First-principles data

Cu6Zn3As4S12 (R3), F on S's site, site 9b at 0.11 0.36 0.74, in the growth that favours it most
functional: r2SCAN with HSE06 band edges
remark: further charges may be stable
charge-state +1 formation energy (EF at the VB maximum): 1.63 eV
charge-state 0 formation energy (EF at the VB maximum): 1.07 eV
charge-state -1 formation energy (EF at the VB maximum): 1.91 eV
charge-state -2 formation energy (EF at the VB maximum): 3.37 eV
charge-state -3 formation energy (EF at the VB maximum): 4.62 eV

klebelsbergite (Sb4O4(SO4)(OH)2), antimony-site vacancy, 4a site (0.1, 0.41, 0.16), in equilibrium with the host's decomposition products
functional: r2SCAN with HSE06 band edges
charge-state +1 formation energy (EF at the VB maximum): 1.94 eV
charge-state -2 formation energy (EF at the VB maximum): 6.22 eV
charge-state -3 formation energy (EF at the VB maximum): 7.84 eV

rutile MgF2 (P42/mnm), native fluorine interstitial, growth conditions giving the lowest defect formation energy
functional: r2SCAN with HSE06 band edges
charge-state +1 formation energy (EF at the VB maximum): 1.79 eV
charge-state 0 formation energy (EF at the VB maximum): 2.57 eV
charge-state -1 formation energy (EF at the VB maximum): 5.77 eV

wolframite InTaO4 (P2/c), Sn on In's site, in the growth that favours it most
functional: r2SCAN with HSE06 band edges
charge-state +1 formation energy (EF at the VB maximum): -3.35 eV
charge-state -1 formation energy (EF at the VB maximum): 5.25 eV